DFT results

DFT (r2SCAN) run on Mg5Co [P4/mmm] finished: unit-cell volume = 114.3 Å³, number of atoms in the cell = 6, volume per atom = 19.05 Å³
DFT (r2SCAN) run on BaCu3SbO5 [P2/c] finished: unit-cell volume = 1163 Å³, number of atoms in the cell = 80
DFT (PBE) run on K4MgAs2 [No. 115] finished: unit-cell volume = 218.1 Å³, number of formula units Z = 1
DFT (r2SCAN) run on Zr5Co2 [No. 15] finished: unit-cell volume = 552.7 Å³, number of formula units Z = 4